HSE06 predicts that the (110) cubic PbRa2TeO6 surface (Fm-3m) (slab thickness = 12.3 Å) has a calculated minimum direct energy gap of 3.067 eV.

HSE06 gives CsMg3ZnPAs2 (Pmm2) a calculated minimum direct energy gap of 1.805 eV and a direction-averaged hole mass mh (harmonic mean) of 0.456 mₑ.